First-principles data

compound; symmetry; functional; result
Sc2CoIr5B2; P4/mbm, tetragonal; DFT (r2SCAN); "principal component of the electric field gradient at the scandium site -1.11 ×10²¹ V/m²; modulus of the scandium nuclear quadrupole coupling e²Qq/h 5.93 MHz; highest ν_NQR(Sc) 1.27 MHz; Co-site field-gradient asymmetry parameter 0.00"
Li2UCl6; P-31m, trigonal; r2SCAN+U; magnetisation μ0M 0.11 T
ScRuGe; Pnma, orthorhombic; DFT (r2SCAN); "Re εr at 633 nm wavelength 4.3; ε″(633 nm) 19"
LaPdZn2Si; I4mm, tetragonal; DFT-PBEsol; mean atomic volume 18.5 Å3/atom